| compound | space group | functional | remark | result |
|---|---|---|---|---|
| tetragonal LaYCu2O2S2 | P4mm, No. 99 | r²SCAN shifted to the HSE06 gap | - | theoretical absorption onset relative to the band gap 0.07 eV; photon energy at which the direct absorption coefficient reaches 10 μm⁻¹ 3.60 eV; coefficient of direct absorption for 589 nm light 0.00 per μm; limiting efficiency of a 0.5-micrometre-thick solar cell based on the direct absorption spectrum 8.1 % |
| trigonal ordered Cs0.5K0.5CdSb | P-3m1, No. 164 | r²SCAN+rVV10 shifted to the HSE06 gap | - | theoretical absorption onset relative to the band gap 0.01 eV; photon energy at which the direct absorption coefficient reaches 10 μm⁻¹ 1.15 eV; coefficient of direct absorption for 589 nm light 11 per μm; limiting efficiency of a 0.5-micrometre-thick solar cell based on the direct absorption spectrum 25.5 % |
| rhombohedral NpZn3As3 | R-3, No. 148 | r²SCAN shifted to the HSE06 gap | - | theoretical absorption onset relative to the band gap 0.67 eV; photon energy at which the direct absorption coefficient reaches 10 μm⁻¹ 1.42 eV; coefficient of direct absorption for 589 nm light 22 per μm; limiting efficiency of a 0.5-micrometre-thick solar cell based on the direct absorption spectrum 9.6 % |
| monoclinic CrWO4 | Pc, No. 7 | r²SCAN+U shifted to the HSE06 gap | - | theoretical absorption onset relative to the band gap 0.33 eV; photon energy at which the direct absorption coefficient reaches 10 μm⁻¹ 1.36 eV; coefficient of direct absorption for 589 nm light 6.5 per μm; limiting efficiency of a 0.5-micrometre-thick solar cell based on the direct absorption spectrum 18.8 % |
| triclinic In2CrF6 | P-1, No. 2 | r²SCAN+U shifted to the HSE06 gap | - | theoretical absorption onset relative to the band gap 0.20 eV; photon energy at which the direct absorption coefficient reaches 10 μm⁻¹ 5.11 eV; coefficient of direct absorption for 589 nm light 0.00 per μm; limiting efficiency of a 0.5-micrometre-thick solar cell based on the direct absorption spectrum 7.7 % |
| CuAuAl2O4 | P-6m2 | r²SCAN shifted to the HSE06 gap | - | theoretical absorption onset relative to the band gap 0.61 eV; photon energy at which the direct absorption coefficient reaches 10 μm⁻¹ 2.83 eV; coefficient of direct absorption for 589 nm light 0.00 per μm; limiting efficiency of a 0.5-micrometre-thick solar cell based on the direct absorption spectrum 5.0 % |
| tetragonal BaAg2CrS4 | I-42m, No. 121 | r²SCAN shifted to the HSE06 gap | - | theoretical absorption onset relative to the band gap 0.27 eV; photon energy at which the direct absorption coefficient reaches 10 μm⁻¹ 1.49 eV; coefficient of direct absorption for 589 nm light 17 per μm; limiting efficiency of a 0.5-micrometre-thick solar cell based on the direct absorption spectrum 23.9 % |
| trigonal GaSiAsS | P3m1, No. 156 | r²SCAN+rVV10 shifted to the HSE06 gap | - | theoretical absorption onset relative to the band gap 0.66 eV; photon energy at which the direct absorption coefficient reaches 10 μm⁻¹ 3.06 eV; coefficient of direct absorption for 589 nm light 0.00 per μm; limiting efficiency of a 0.5-micrometre-thick solar cell based on the direct absorption spectrum 10.8 % |
| C30H28S2 | P-1 | r²SCAN+rVV10 shifted to the HSE06 gap | - | theoretical absorption onset relative to the band gap 0.11 eV; photon energy at which the direct absorption coefficient reaches 10 μm⁻¹ 2.86 eV; coefficient of direct absorption for 589 nm light 0.00 per μm |
| triclinic Mo13O33 | P1, No. 1 | r²SCAN+U shifted to the HSE06 gap | - | theoretical absorption onset relative to the band gap 0.05 eV; photon energy at which the direct absorption coefficient reaches 10 μm⁻¹ 1.09 eV; coefficient of direct absorption for 589 nm light 29 per μm; limiting efficiency of a 0.5-micrometre-thick solar cell based on the direct absorption spectrum 18.1 % |
| orthorhombic Na2PbAt4 | Cmmm, No. 65 | r²SCAN shifted to the HSE06 gap with spin–orbit coupling | - | theoretical absorption onset relative to the band gap 0.04 eV; photon energy at which the direct absorption coefficient reaches 10 μm⁻¹ 2.21 eV; coefficient of direct absorption for 589 nm light 3.3 per μm; limiting efficiency of a 0.5-micrometre-thick solar cell based on the direct absorption spectrum 20.1 % |
| rhombohedral MgCr3(SO4)6 | R3, No. 146 | r²SCAN+U shifted to the HSE06 gap | - | theoretical absorption onset relative to the band gap 0.04 eV; photon energy at which the direct absorption coefficient reaches 10 μm⁻¹ 1.10 eV; coefficient of direct absorption for 589 nm light 5.5 per μm; limiting efficiency of a 0.5-micrometre-thick solar cell based on the direct absorption spectrum 29.0 % |
| Tl3CeU2Se6 | C2/m | r²SCAN+rVV10 shifted to the HSE06 gap | - | theoretical absorption onset relative to the band gap 0.04 eV; photon energy at which the direct absorption coefficient reaches 10 μm⁻¹ 1.62 eV; coefficient of direct absorption for 589 nm light 16 per μm; limiting efficiency of a 0.5-micrometre-thick solar cell based on the direct absorption spectrum 31.5 % |
| trigonal LuAgTe2 | P-3m1, No. 164 | r²SCAN shifted to the HSE06 gap with spin–orbit coupling | - | theoretical absorption onset relative to the band gap 0.88 eV; photon energy at which the direct absorption coefficient reaches 10 μm⁻¹ 2.04 eV; coefficient of direct absorption for 589 nm light 12 per μm; limiting efficiency of a 0.5-micrometre-thick solar cell based on the direct absorption spectrum 11.0 % |
| triclinic Li12Mo5O17 | P-1, No. 2 | r²SCAN+U shifted to the HSE06 gap | - | theoretical absorption onset relative to the band gap 0.23 eV; photon energy at which the direct absorption coefficient reaches 10 μm⁻¹ 3.92 eV; coefficient of direct absorption for 589 nm light 5.1 per μm; limiting efficiency of a 0.5-micrometre-thick solar cell based on the direct absorption spectrum 23.8 % |
| trigonal KLiSbBr6 | P312, No. 149 | r²SCAN+rVV10 shifted to the HSE06 gap | - | theoretical absorption onset relative to the band gap 0.15 eV; photon energy at which the direct absorption coefficient reaches 10 μm⁻¹ 0.81 eV; coefficient of direct absorption for 589 nm light 3.9 per μm; limiting efficiency of a 0.5-micrometre-thick solar cell based on the direct absorption spectrum 8.3 % |
| CaYCuS3 | Cmcm | r²SCAN shifted to the HSE06 gap | - | theoretical absorption onset relative to the band gap 0.70 eV; photon energy at which the direct absorption coefficient reaches 10 μm⁻¹ 3.98 eV; coefficient of direct absorption for 589 nm light 0.00 per μm; limiting efficiency of a 0.5-micrometre-thick solar cell based on the direct absorption spectrum 5.9 % |
| orthorhombic TbDyAg2S4 | Cmm2, No. 35 | r²SCAN shifted to the HSE06 gap | 4f levels left out | theoretical absorption onset relative to the band gap 0.53 eV; photon energy at which the direct absorption coefficient reaches 10 μm⁻¹ 3.32 eV; coefficient of direct absorption for 589 nm light 0.00 per μm; limiting efficiency of a 0.5-micrometre-thick solar cell based on the direct absorption spectrum 6.0 % |
| BaCuCmTe3 | Cmcm | r²SCAN+rVV10 shifted to the HSE06 gap | - | theoretical absorption onset relative to the band gap 0.46 eV; photon energy at which the direct absorption coefficient reaches 10 μm⁻¹ 2.58 eV; coefficient of direct absorption for 589 nm light 2.4 per μm; limiting efficiency of a 0.5-micrometre-thick solar cell based on the direct absorption spectrum 19.2 % |
| monoclinic FeSe3O9 | Cc, No. 9 | r²SCAN+U shifted to the HSE06 gap | - | theoretical absorption onset relative to the band gap 0.03 eV; photon energy at which the direct absorption coefficient reaches 10 μm⁻¹ 3.76 eV; coefficient of direct absorption for 589 nm light 0.00 per μm; limiting efficiency of a 0.5-micrometre-thick solar cell based on the direct absorption spectrum 12.4 % |
| monoclinic Na3Mn2US6 | C2/m, No. 12 | r²SCAN shifted to the HSE06 gap | - | theoretical absorption onset relative to the band gap 0.09 eV; photon energy at which the direct absorption coefficient reaches 10 μm⁻¹ 2.39 eV; coefficient of direct absorption for 589 nm light 0.00 per μm; limiting efficiency of a 0.5-micrometre-thick solar cell based on the direct absorption spectrum 16.1 % |
| tetragonal Cs2HgPdCl6 | I4/mmm, No. 139 | r²SCAN+rVV10 shifted to the HSE06 gap | - | theoretical absorption onset relative to the band gap 0.25 eV; photon energy at which the direct absorption coefficient reaches 10 μm⁻¹ 2.43 eV; coefficient of direct absorption for 589 nm light 0.00 per μm; limiting efficiency of a 0.5-micrometre-thick solar cell based on the direct absorption spectrum 12.6 % |
| triclinic Ag2CuCdBr6 | P1, No. 1 | r²SCAN+rVV10 shifted to the HSE06 gap | - | theoretical absorption onset relative to the band gap 0.12 eV; photon energy at which the direct absorption coefficient reaches 10 μm⁻¹ 1.32 eV; coefficient of direct absorption for 589 nm light 18 per μm; limiting efficiency of a 0.5-micrometre-thick solar cell based on the direct absorption spectrum 29.1 % |
| monoclinic BaAgBSe3 | C2/m, No. 12 | r²SCAN+rVV10 shifted to the HSE06 gap | - | theoretical absorption onset relative to the band gap 0.05 eV; photon energy at which the direct absorption coefficient reaches 10 μm⁻¹ 3.07 eV; coefficient of direct absorption for 589 nm light 5.5 per μm; limiting efficiency of a 0.5-micrometre-thick solar cell based on the direct absorption spectrum 24.7 % |